With LDA, we obtain for tetragonal MgAlIn2 [I-4m2] an enthalpy of formation of 0.00 eV per atom.
With r²SCAN+U, we obtain for tetragonal NiInTeO6 [P42nm] (at a temperature of 300 K) a median phonon MFP for thermal transport of 23 nm, a thermal-conductivity-weighted median phonon group velocity of 3.1 km/s and a median relaxation time of heat-carrying phonons of 7.7 ps.
Calculations on a hexagonal TiB2 (0001)/tetragonal HfO2 (001) stack with r²SCAN+rVV10 (remark: this method failed a lab check: work of separation) yield an interfacial work of separation of 3.30 J/m².
With r²SCAN+rVV10, we obtain for a tetragonal MnIr (110)/cubic GaAs (110) stack (remark: this method failed a lab check: work of separation) an interfacial work of separation of 2.81 J/m².
With r²SCAN+rVV10, we obtain for orthorhombic Ca2YSe3 [Immm] a V_zz at the Ca nucleus of -0.31 ×10²¹ V/m², a Ca-site field-gradient asymmetry parameter of 0.29, an absolute value of the nuclear quadrupole coupling constant of calcium of 0.307 MHz, a highest-frequency Ca NQR line of 0.065 MHz, a V_zz at the Y nucleus of 1.73 ×10²¹ V/m² and an Y-site field-gradient asymmetry parameter of 0.30.
With PET-OMat-S (machine-learned potential), we obtain for hexagonal Y3AgZn3Si2 [P-62m] a G_Hill of 49.97 GPa, an E_VRH of 124.5 GPa, a single-crystal elastic constant C11 of 131.8 GPa, a single-crystal elastic constant C12 of 38.86 GPa, a single-crystal elastic constant C13 of 64.89 GPa and a single-crystal elastic constant C33 of 139.6 GPa.
With r²SCAN+rVV10, we obtain for rhombohedral Pb3Bi2Te2Se4 [R-3m] a DOS effective mass m_d* of the conduction band of 0.16 m_0, an effective density of states for electrons at T = 300 K of 1.6e+18 cm⁻³, an energy offset of the second conduction band from the first of 0.40 eV, an effective mass of holes of 0.20 m_0, a m_dh* of 0.19 m_0 and a valence band effective density of states N_v at 300 K of 2.1e+18 cm⁻³.
With PBEsol, we obtain for MgZrZn [P4/nmm] a density of states N(E) averaged over approximately E_F ± 0.2 eV of 0.560 states/eV per atom.